DFT results

Crystal; Symmetry; Method; Remark; Result
Mg2YSbO6; R-3; PBEsol; -; unit cell volume (hexagonal axes, Z = 3) 374.8 Å³
Ca2NBr (calcium nitride bromide); R-3m; r2SCAN; -; unit cell volume (hexagonal axes, Z = 3) 243.6 Å³
FeB4 (iron tetraboride); Pnnm; PET-OMAD-S (machine-learned potential); -; unit-cell volume (Z = 2) 70.37 Å³
HfPt2Ag; I4/mmm; r2SCAN; -; "volume of the conventional unit cell 132.6 Å³; number of atoms in the cell 8; volume per atom 16.57 Å³"
Hf2ZrVN4; P4mm; HSE06; "not the ground state; doubtful"; "cell volume 90.35 Å³; number of atoms in the cell 8"
SnTi3O8; P3m1; MACE-MPA-0+D3(BJ) (machine-learned potential); -; "volume of the unit cell 311.0 Å³; number of formula units Z 1; volume per atom 25.92 Å³"
PbLuAgF6; P312; HSE06; -; unit cell volume (Z = 1) 162.6 Å³
VCoSi; F-43m; AM05; -; "cell volume 154.6 Å³; number of formula units Z 4"
CrWSi4N8; Pm; r2SCAN; -; "cell volume (Z = 1) 144.5 Å³; volume per atom 10.32 Å³"
TiNbMo2; Fm-3m; PBE; -; "unit cell volume 262.7 Å³; number of formula units Z 4; volume per atom 16.42 Å³"
TaTe2 (tantalum(IV) telluride); C2/m; r2SCAN+rVV10; -; unit cell volume (Z = 4) 330.7 Å³
Ca4YScSe6; C2/m; MACE-MPA-0 (machine-learned potential); -; conventional cell volume (Z = 2) 595.1 Å³